Crystal	Space group	Method	Result
Ti2CTe2	I4/mmm	DFT-LDA	volume of the unit cell 213.8 Å³; number of atoms in the cell 10
Co4GaAlSn2	Pmmm	MACE-MPA-0 (machine-learned potential)	cell volume V 107.5 Å³; number of formula units Z 1
anti-La2O3-type Mg$_3$N$_2$	-	SOGGA	unit-cell volume 57.31 Å³; number of formula units Z 1
rhombohedral AuNi$_2$Sb$_2$Sn$_2$	R-3m	MACE-MPA-0 (machine-learned potential)	unit cell volume (hexagonal axes) 439.5 Å³; number of formula units Z 3
tetragonal Ge$_2$Te$_2$TiZr	P4mm	r2SCAN+rVV10	unit cell volume 131.1 Å³; number of atoms in the cell 6
tetragonal Ba$_3$Mg$_2$	P4/mmm	PET-OMAD-S (machine-learned potential)	volume of the conventional unit cell 430.9 Å³; number of formula units Z 2
trigonal O$_8$Si$_3$Ti	P3m1	DFT (PBEsol)	volume of the unit cell 225.0 Å³; number of atoms in the cell 12
HgSe	P63/mmc	PET-MAD-S 1.6 (machine-learned potential)	unit cell volume (Z = 2) 118.8 Å³; volume per atom 29.69 Å³
monoclinic CoIr$_2$RhY$_2$	C2/m	HISS	unit-cell volume 202.1 Å³; number of atoms in the cell 12
orthorhombic Cs$_3$IS	Cmcm	r2SCAN meta-GGA	cell volume V (Z = 4) 1049 Å³
hexagonal As$_4$BrPr$_3$Sr$_2$	P6$_3$/mmc	r2SCAN+rVV10	volume of the conventional unit cell (Z = 2) 593.4 Å³
trigonal Ir$_3$Ni$_2$Pt	P3m1	DFT (PBEsol)	conventional cell volume 79.74 Å³; number of atoms in the cell 6
orthorhombic CdHg$_2$Te$_4$Zn	Amm2	DFT (PBEsol)	cell volume (16 atoms) 523.0 Å³
HfZrTi2Ni4Ge4	Pm	DFT-LDA	unit cell volume 181.5 Å³; number of formula units Z 1
Y4ZnI5	C2/m	r2SCAN+rVV10	cell volume (Z = 2) 663.0 Å³
monoclinic CuTa$_2$W$_2$	C2/m	r2SCAN meta-GGA	unit cell volume (Z = 2) 160.9 Å³; volume per atom 16.09 Å³
rhombohedral Bi$_4$S$_3$	R-3m	r2SCAN+D3(BJ)	volume of the conventional unit cell (hexagonal axes) 1201 Å³; number of formula units Z 6
orthorhombic BrClNa$_2$	Cmmm	AM05	unit cell volume (16 atoms) 558.8 Å³
triclinic CF$_6$OS$_2$	P1	r2SCAN+D4	volume of the unit cell (Z = 1) 159.4 Å³; volume per atom 15.94 Å³
cubic RhSeY	F-43m	r2SCAN meta-GGA	cell volume (Z = 4) 248.9 Å³; volume per atom 20.74 Å³
monoclinic O$_6$Sb$_2$U	C2/m	r2SCAN+rVV10	conventional cell volume (18 atoms) 264.1 Å³
hexagonal HRb	P6$_3$/mmc	PET-OMAD-S (machine-learned potential)	cell volume (Z = 2) 102.8 Å³; volume per atom 25.70 Å³
trigonal HMgPRa	P3m1	DFT (PBEsol)	unit cell volume (Z = 1) 87.41 Å³
VIr3	P63/mmc	mBEEF	unit cell volume 106.5 Å³; number of atoms in the cell 8